First-principles data

rhombohedral ErLiSe₂ [R3̄m]; r2SCAN; constant-volume heat capacity at 50 K 34.8 J/(mol K); constant-volume heat capacity at 100 K 70.8 J/(mol K); constant-volume heat capacity at 200 K 90.8 J/(mol K); constant-volume heat capacity at 298 K 95.6 J/(mol K); constant-volume heat capacity at 600 K 98.8 J/(mol K); constant-volume heat capacity at 1000 K 99.2 J/(mol K)